DFT results

K₂MoO₃S (C2/m, monoclinic) by r2SCAN meta-GGA => bulk over shear modulus 3.55, longitudinal sound speed 3.48 km/s, transverse sound speed 1.58 km/s, mean sound speed 1.78 km/s, Debye temperature 193 K, minimum lattice thermal conductivity 0.49 W/(m K)
MnRu2As (Fm-3m) by PBEsol+DMFT => largest lasting moment of a d shell in the paramagnet 3.497 μB, largest instantaneous moment of a d shell 3.665 μB
Y₃Co₂B₂N₃ (I4/mmm, tetragonal) by r2SCAN meta-GGA => resistivity at 300 K of a square wire 8 nm wide in r2SCAN, with any correction for spin-orbit coupling 53.5 μΩ cm, Drude lifetime of the electrons at 300 K in r2SCAN, with any correction for spin-orbit coupling 43.0 fs, phonon-limited resistivity at 77 K by Ziman's formula in r2SCAN, with any correction for spin-orbit coupling 1.50 μΩ cm, plasma energy in r2SCAN, with any correction for spin-orbit coupling 2.21 eV, rise of the phonon-limited resistivity with temperature at 300 K in r2SCAN, with any correction for spin-orbit coupling 0.454 % per K, ratio of the highest to the lowest resistivity by direction in r2SCAN, with any correction for spin-orbit coupling 1.88
KNaIrCl₆ (P3̄1c, trigonal) by r2SCAN+rVV10 => hole mass (in the ab plane) 7.8 m_e, hole mass (along c) 33 m_e
Sr₂NbO₄ (I4/mmm, tetragonal) by r2SCAN meta-GGA => interband ε2 (0.5 eV) 0.99, interband ε2 (0.75 eV) 8.0, interband ε2 (1 eV) 0.43, interband ε2 (1.25 eV) 0.19, interband ε2 (1.5 eV) 0.12, interband ε2 (2 eV) 0.49
BaIrNiCu (R3m), +0.8% biaxial strain in the (0001) plane by PET-OMat-S (machine-learned potential) (remark: without LO-TO splitting) => highest zone-center phonon frequency 220 cm⁻¹
Cr₂Ni₅Rh₂ (C2/m, monoclinic) by r2SCAN meta-GGA => mean Bader basin volume (Cr) 9.7 Å³, mean Bader basin volume (Ni) 11.2 Å³, mean Bader basin volume (Rh) 15.2 Å³
Ti₄BN₂ (Cmcm, orthorhombic) by r2SCAN+DMFT at 600 K with no U on the anions => weight of the conductivity under 0.5 eV by DMFT, as a share of the bands' 94 %, daylight transmittance of a metal's 10 nm film by DMFT 31 %, solar absorptance of a flat surface by DMFT 45.6 %, absorption coefficient at 5000 nm by DMFT 25.3 per μm, reflectance at 5000 nm by DMFT 84 %, paramagnet's gap in DMFT's optics 0.0 eV
Dy₂VO₅ (P2₁/c, monoclinic) by r2SCAN+U (remark: without LO-TO splitting) => highest zone-center phonon frequency 821 cm⁻¹
K₂TeI₄ (I4/mmm, tetragonal) by HSE06 hybrid DFT => lattice constant a 8.381 Å, lattice constant c 9.270 Å, density 3.639 g/cm³, mean distance to the nearest neighbour 3.187 Å, mean distance from I to its nearest neighbour 2.957 Å
C10H10MnN8O6 (P-1) by r2SCAN+rVV10 => vibrational free energy (50 K) 186 meV/atom, vibrational free energy (100 K) 185 meV/atom, vibrational free energy (200 K) 179 meV/atom, vibrational free energy (298 K) 170 meV/atom, vibrational free energy (600 K) 121 meV/atom, vibrational free energy (1000 K) 16 meV/atom
amorphous Nb92La8 oxide by r2SCAN+rVV10 (remark: a learned potential made the glass) => longitudinal speed of sound 4.41 km/s, transverse speed of sound 2.48 km/s